{"compound": "Li3Mg2OsO6", "space_group": "C2/m, #12", "method": "DFT-r2SCAN", "E_form [eV atom⁻¹]": -2.2}
{"compound": "CdInSbSe", "space_group": "R3m, #160", "system": "at 600 kelvin", "method": "r2SCAN+rVV10", "upper cut-off frequency enclosing 50% of the integrated spectral thermal conductivity κ(ω) [cm⁻¹]": 28, "upper cut-off frequency enclosing 90% of the integrated spectral thermal conductivity κ(ω) [cm⁻¹]": 63}
{"compound": "IrN2", "space_group": "P21/c", "system": "+1.2% biaxial strain in the (010) plane", "method": "DFT-r2SCAN", "lowest optical phonon frequency at Γ (imaginary shown as negative) [cm⁻¹]": 171.5}
{"compound": "Cu3Pt", "space_group": "Pmm2", "method": "DFT-PBEsol", "intrinsic resistivity at 300 K [μΩ cm]": 4, "measured": "Cu3Pt (disordered fcc (A1), Fm-3m): resistivity 1.8 μΩ cm (298 K, phonon part only, residual resistivity subtracted)"}
{"compound": "InSbSSe2", "system": "neutral In vacancy in a sheet, 35-atom cell", "method": "SCAN+rVV10", "remark": "doubtful: the cells may differ in a second way, such as a distortion that only some of them made, so their differences needn't come from the stated change", "workfunction [eV]": 5.7}
{"compound": "Sr2Rh4InGe3", "space_group": "P-4m2, #115", "method": "DFT-r2SCAN", "interband ε2 at 3 eV": 8.3, "interband ε2 at 5 eV": 5.2}
{"compound": "ZrO0.513S1.487", "space_group": "P-3m1, #164", "system": "disordered solid solution", "method": "DFT-HSE06", "calculated Eg [eV]": 2.2}
{"compound": "Nd2Ti2O5S2", "space_group": "I4/mmm", "system": "electrons", "method": "DFT-HSE06", "Seebeck coefficient at 900 K and a carrier concentration of 1e+18 cm⁻³ [μV K⁻¹]": -667, "Seebeck coefficient at 900 K and a carrier concentration of 1e+19 cm⁻³ [μV K⁻¹]": -468, "Seebeck coefficient at 900 K and a carrier concentration of 1e+20 cm⁻³ [μV K⁻¹]": -271, "Seebeck coefficient at 900 K and a carrier concentration of 1e+21 cm⁻³ [μV K⁻¹]": -90}
{"compound": "Ag2CuAuF6", "space_group": "P-1, #2", "method": "DFT-r2SCAN", "remark": "without LO-TO splitting", "ω_max(Γ) [cm⁻¹]": 490}
{"compound": "Pb4Si3", "space_group": "R3m", "method": "DFT-r2SCAN", "E_form [eV atom⁻¹]": 0.4}
{"compound": "NbSeCl3", "space_group": "P2/c, #13", "system": "chlorine-site vacancy, on the 4g position, fractional coordinates 0.36, 0.29, 0.07", "method": "r2SCAN+rVV10 with HSE06 band edges", "luminescence band width at 300 K for capture of an electron by the defect with charge +1 [eV]": 0.28}
{"compound": "LiAlB2O5", "space_group": "C2/c", "method": "DFT-r2SCAN", "elastic stiffness constant C46 [GPa]": 2.3}
{"compound": "HfPdGa", "space_group": "P-62m, #189", "method": "DFT-r2SCAN", "calculated Eg [eV]": 0.0}
{"compound": "(111) Ag2HgSnTe2Se2 surface", "space_group": "Fmm2, #42", "system": "top layer a half layer of Te, then Hg", "method": "r2SCAN+rVV10", "workfunction [eV]": 5.2}
{"compound": "Na3BiO(OH)4·2H2O", "space_group": "P-1, #2", "method": "r2SCAN+rVV10", "elastic stiffness constant C11 [GPa]": 76.8, "elastic stiffness constant C12 [GPa]": 29.3, "elastic stiffness constant C13 [GPa]": 14.8, "elastic stiffness constant C22 [GPa]": 79.9, "elastic stiffness constant C23 [GPa]": 14.0, "elastic stiffness constant C33 [GPa]": 50.6}
{"compound": "Pb2PtO2F2", "space_group": "I4/mmm, #139", "system": "using the Ba2PtO2F2 cell parameters", "method": "DFT-r2SCAN", "calculated Eg [eV]": 0.0}